First-principles data

* MgCdTeSe (R3m), Nd on Cd's site, in the growth that favours it most: r2SCAN+rVV10 with HSE06 band edges (remark: further charges may be stable) formation energy with Fermi level in mid gap 1.37 eV
* WSi2N4 monolayer on a Co (10-10) electrode: r2SCAN+rVV10 with HSE06 band edges (remark: this method failed a lab check: a barrier's change between two contacts, against spectra) electron barrier 0.548 eV, hole barrier 2.15 eV
* Ca2Sb2S5 (P21/c, monoclinic), point defect Pr_Ca, 4e (0.33, 0.23, 0.17): r2SCAN+rVV10 with HSE06 band edges (remark: further charges may be stable) unpaired electrons outside 4f shells (charge +1) 0.00, unpaired electrons outside 4f shells (charge 0) 1
* BaSi2 (P4332, cubic), +1.5% uniaxial deformation along [001]: vdW-DF3-opt2 lowest optical phonon at the zone centre (negative if imaginary) 55.66 cm⁻¹
* CuH10As4O16 (P-1, triclinic): r2SCAN+rVV10 volume 9.9 Å³ per atom
* NbTl2RbSe4 (I-42m, tetragonal), P = 3 GPa: MACE-MPA-0 (machine-learned potential) volume 29.1 Å³ per atom
* GdB4 (P4/mbm, tetragonal): DFT-r2SCAN unscreened plasma energy of free electrons 2.82 eV, least unscreened plasma energy over polarisations 2.21 eV, lowest plasmon 18.70 eV, sunlight absorbed by an opaque piece 52 %, daylight through a 10 nm film 46 %, width of hyperbolic range 0.00 eV
* Y2P (R-3m, rhombohedral): r2SCAN+rVV10 interband ε2 (3 eV) 7.9, interband ε2 (5 eV) 7.6